Crystal & Symmetry & Method & Root-mean-square band velocity at EF [10⁵ m/s] & Plasma frequency ωp along a [eV] & Drude plasma frequency for E ∥ b [eV] & c-axis plasma energy ħω_p [eV] \\
\hline
ScMoSi & P4/nmm & r²SCAN & 4.01 & 4.58 & 4.58 & 3.34 \\